Computed values

GaAgP2S6 (space group #5) was studied in r2SCAN and r2SCAN+rVV10 (remark: signs depend on the cell's orientation), where its ionic contribution to the clamped EO tensor element r22 equals 0.11 pm/V, its ionic contribution to the clamped EO tensor element r61 equals -0.11 pm/V, its ionic contribution to the clamped EO tensor element r12 equals -0.06 pm/V, its ionic contribution to the clamped EO tensor element r32 equals 0.44 pm/V, its ionic contribution to the clamped EO tensor element r41 equals 0.21 pm/V and its ionic contribution to the clamped EO tensor element r52 equals -0.17 pm/V.
A niobium self-interstitial in NbAg3S4 (space group #215) was studied in HSE06, where its (+/0) donor level above the valence band equals 1.77 eV and its (+/0) donor level below the conduction band equals 0.78 eV.
Within r2SCAN+rVV10 shifted to the HSE06 gap, BiCa2Cs2Sb (space group #99) is found to have a calculated onset energy in excess of the band gap E_g of 0.18 eV, a direct-transition absorption onset at α = 10 × 10⁴ cm⁻¹ of 2.45 eV, an optical absorption coefficient for vertical transitions at a wavelength of 589 nm of 0.44 per μm and an ideal solar conversion efficiency of a 0.5 micron thick PV cell without phonon-assisted absorption of 17.7 %.
NiAgSb2 (space group P-3m1) was studied in r2SCAN, where its interband ε_2 at 3 eV equals 14 and its interband ε_2 at 5 eV equals 6.6.
Within HSE06, Al10MgGeN12 (space group #111) is found to have a net magnetic moment μ of 0.00 μ_B/atom.
Zn12Pt7Ba2 (space group #174) was studied in r2SCAN, where its intraband plasma frequency equals 3.87 eV, its root-mean-square Fermi velocity equals 5.57 ×10⁵ m/s, its figure of merit ρ_0λ equals 20.4 ×10⁻¹⁶ Ω m², its lowest plasma frequency ω_p equals 2.56 eV, its maximum plasma frequency equals 5.65 eV and its ρ_0λ along the best axis equals 10.4 ×10⁻¹⁶ Ω m².
Within PBEsol, CuHfGe (space group #194) is found to have a lowest optical phonon frequency at Γ (imaginary shown as negative) of 51.69 cm^-1.
AgIn(SeO4)2 (space group C2/m) was studied in r2SCAN, where its specific heat capacity at constant volume c_V (T = 298 K) equals 0.441 J/g·K.
Within PBEsol, ScGaCO (space group R-3m) is found to have a lowest optical phonon frequency at Γ (imaginary shown as negative) of 101.1 cm^-1.
Within r2SCAN+D3(BJ), trigonal Se (space group P3121) (+1.5% uniaxial strain along [11-20]) is found to have an electron effective mass of 0.23 m_0.
Within r2SCAN+U, TiCoF6 (space group #148) is found to have a Co phonon band center of 216 cm^-1, a Ti phonon band center of 366 cm^-1 and a F phonon band center of 298 cm^-1.
Within r2SCAN, BiLiSeS (space group #160) is found to have a mean Li Bader volume of 4.1 Å^3, a mean Bi Bader volume of 22.2 Å^3, a mean Se Bader volume of 34.1 Å^3 and a mean S Bader volume of 31.2 Å^3.
double perovskite TaAlSr2O6 (space group #225) (+2% (110) biaxial strain) was studied in PBEsol, where its lowest optical phonon frequency at Γ (imaginary shown as negative) equals -55.59 cm^-1, its average high-frequency dielectric constant equals 4.385 and its isotropically averaged refractive index n(λ → ∞) equals 2.094.
AgScGe (space group #189) was studied in HSE06 + spin-orbit coupling, where its undoped a-axis Seebeck coefficient at room temperature equals -15 μV/K, its undoped a-axis Seebeck coefficient at 600 K equals 11 μV/K, its undoped a-axis Seebeck coefficient at 900 K equals 29 μV/K, its Seebeck tensor component S_cc at room temperature without doping equals -25 μV/K, its Seebeck tensor component S_cc at 600 K without doping equals -19 μV/K and its Seebeck tensor component S_cc at 900 K without doping equals -6 μV/K.
Ga4CuIr3La2 (space group #115) was studied in r2SCAN, where its interband ε_2 at 0.5 eV equals 66, its interband ε_2 at 0.75 eV equals 44, its interband ε_2 at 1 eV equals 31, its interband ε_2 at 1.25 eV equals 27, its interband ε_2 at 1.5 eV equals 24 and its interband ε_2 at 2 eV equals 17.
Pd3ScZn2 (space group #123) was studied in PBEsol, where its ΔE_f equals -0.68 eV per atom.
AgBaF6 (space group #2) was studied in r2SCAN, where its electron density-of-states effective mass equals 9.7 m_0, its effective density of states for electrons at room temperature equals 7.6e+20 per cm³, its energy difference from the first conduction band to the next with the same spin equals 0.29 eV, its m_h equals 25 m_0, its valence-band density-of-states effective mass equals 21 m_0 and its VB effective density of states at room temperature equals 2.4e+21 per cm³.
InZn2AgTe4 (space group #82) was studied in HSE06, where its calculated energy gap equals 1.34 eV.
Bi3In5S12 (space group C2/m) was studied in r2SCAN, where its energy above the convex hull equals 10 meV/atom, its cohesive energy equals 3.35 eV per atom, its calculated density equals 5.60 g/cm³ and its formation energy E_f calculated with spin–orbit coupling (SOC) equals -0.587 eV per atom.
Within PBEsol+SOC, GaAgCoSe2S (space group #1) (remark: not the ground state) is found to have a mean density of states in a window of roughly ±0.4 eV centred on E_F of 0.449 states/eV per atom, a maximum atom-resolved spin moment of 2.205 μB and a maximum magnitude of the site-projected orbital moment of 0.187 μB.
SnGe (space group #12) (pressurized to 2 GPa) was studied in PET-MAD-S 1.6 (machine-learned potential), where its volume per atom equals 27.9 Å^3/atom.
a Pt(110)/YbIn(100) junction, lattice match 4 was studied in r2SCAN+rVV10, where its work of separation per unit area equals 4.33 J/m^2, its minimum distance across the interface d_min equals 2.59 angstrom and its contact potential V_c equals 2.57 eV.
Ti4Ni2Ga5 (space group P2/m) was studied in r2SCAN, where its d ln μ/d ln V of the magnetic moment μ equals 0.51 and its bulk modulus B equals 128 GPa.
HgBeS2 (space group I-42d) was studied in HSE06, where its calculated direct gap E_g^dir equals 2.53 eV.